Simulation summary

When CuMn5O12 [C2/m] is calculated with r2SCAN+U+rVV10, the hull distance is 150 meV per atom and the mass density is 4.71 g/cm3.
When a film of thallium bismuth telluride (01$\bar{1}$2) on AlInAs$_2$ (100) [zincblende (110)] is calculated with r2SCAN+rVV10 with HSE06 band edges, the conduction-band edge of TlBiTe$_2$ above that of AlInAs$_2$ is -1.08 eV.
When RuCo$_3$Cu [R3m] is calculated with MS1 (remark: doubtful: it includes the strain energy of another functional's geometry), the E$_f$ is 0.07 eV per atom.
We ran HSE on K3Ag3P2 [R-3m] and found that its computed smallest direct gap is 1.73 eV and its computed electronic band gap E$_g$ with SOC included is 1.70 eV.
When electrons in jadeite (NaAlSi2O6) [C2/c] is calculated with r2SCAN+SOC, the highest power factor normalised by the relaxation time at 300 K is 2.8 ×10¹⁰ W/(m K² s), the highest power factor normalised by the relaxation time at 600 K is 7.7 ×10¹⁰ W/(m K² s) and the highest power factor normalised by the relaxation time at 900 K is 14 ×10¹⁰ W/(m K² s).
We ran r²SCAN on Rb$_3$Li$_2$GaF$_9$ [P$\bar{3}$m1] and found that its spectral extent of optical hyperbolicity is 0.33 eV and its mean interband ε″ (800–2500 nm) is 1.1.
We ran CCSD(T) embedded in RPA+ on H$_{i}$ migration in β-Ga$_2$O$_3$ (charge state +1) (remark: this method missed its lab check) and found that its barrier height for migration in the [0 1 0] direction is 0.38 eV.
We ran r²SCAN on LiCd3 [P63/mmc] and found that its 400–700 nm absorption cross section per volume of a sphere in water in the small-particle limit is 8.5 μm²/μm³ and its 700–1350 nm absorption cross section per volume of a sphere in water in the small-particle limit is 2.6 μm²/μm³.